Calculated properties

r²SCAN gives AuCaP in P63/mmc a width of the central 80% of the occupied Au d states of 3.10 eV.